Crystal  Symmetry  System  Functional  Remark  Result
Mg3Te2Se  Cc  -  r²SCAN+rVV10  -  CV at 50 K 51.6 J/(mol K); CV at 100 K 92.4 J/(mol K); CV at 200 K 129.0 J/(mol K); CV at 298 K 139.2 J/(mol K); CV at 600 K 147.0 J/(mol K); CV at 1000 K 148.8 J/(mol K)
amorphous Si–Y–Al–O (20.5 at.% Si, 9.7 at.% Y, 5.7 at.% Al and 64.1 at.% O)  -  -  r²SCAN+rVV10  a learned potential made the glass  S_vib at T = 300 K 1.89 k_B per atom; zero point energy EZP 91.7 meV atom⁻¹
Ge2LuNi2  #139  -  PBEsol+DMFT  -  electronic heat capacity coefficient 8.990 mJ/(mol K²)
Cu7Zn16Zr6  #225  -  DFT (r2SCAN)  -  energy above the hull (EAH) 0.0 meV atom⁻¹; cohesive energy per atom 3.21 eV per atom; DOS(EF) 0.43 per eV per atom; γ_band 29.9 mJ/(mol K²); D_calc 7.85 g/cm^3
CuPdZn  #107  on the lattice of PdAuZn  PBEsol+DMFT  -  electronic heat capacity coefficient 2.223 mJ/(mol K²)
TiIrZn2  Pmmn  -  DFT (r2SCAN)  -  energy above the hull (EAH) 5 meV atom⁻¹; cohesive energy per atom 4.22 eV per atom; DOS(EF) 0.40 per eV per atom; γ_band 3.80 mJ/(mol K²); D_calc 10.81 g/cm^3; E_form (SOC) -0.528 eV per atom
LiAc3Ru2O9  P-3m1  -  DFT (r2SCAN)  -  energy above the hull (EAH) 16 meV atom⁻¹; cohesive energy per atom 5.96 eV per atom; DOS(EF) 0.17 per eV per atom; γ_band 5.9 mJ/(mol K²); D_calc 9.09 g/cm^3; E_form (SOC) -2.599 eV per atom
CoFeS4  P21/c  -  DFT (r2SCAN)  -  energy above the hull (EAH) 20 meV atom⁻¹; cohesive energy per atom 4.00 eV per atom; DOS(EF) 0.25 per eV per atom; γ_band 3.60 mJ/(mol K²); D_calc 4.94 g/cm^3
Ag14AlSi  Amm2  -  DFT (r2SCAN)  -  energy above the hull (EAH) 67 meV atom⁻¹; cohesive energy per atom 2.98 eV per atom; DOS(EF) 0.27 per eV per atom; γ_band 10.1 mJ/(mol K²); D_calc 9.56 g/cm^3
Br2I4MoRb2  #139  -  PBEsol+DMFT  -  electronic heat capacity coefficient 75.258 mJ/(mol K²)
ZrNi2Si2  I4/mmm  -  DFT (r2SCAN)  -  phonon entropy Sph(50 K) 6.0 J/(mol K); phonon entropy Sph(100 K) 30.5 J/(mol K); phonon entropy Sph(200 K) 82.0 J/(mol K); phonon entropy Sph(298 K) 122.5 J/(mol K); phonon entropy Sph(600 K) 203.0 J/(mol K); phonon entropy Sph(1000 K) 265.5 J/(mol K)
Nb6Sn6Sr  #191  -  DFT (r2SCAN)  -  energy above the hull (EAH) 29 meV atom⁻¹; cohesive energy per atom 4.87 eV per atom; DOS(EF) 0.45 per eV per atom; γ_band 13.7 mJ/(mol K²); D_calc 7.90 g/cm^3; E_form (SOC) -0.261 eV per atom